Calculations on hexagonal Mg2PtSn (P63/mmc) with r2SCAN+SOC yield a unit cell volume of 155.4 Å³, a number of atoms in the cell of 8 and a volume per atom of 19.42 Å³. With r²SCAN, we obtain for LuGa3 (Pm-3m) a unit cell volume (Z = 1) of 72.52 Å³ and a volume per atom of 18.13 Å³.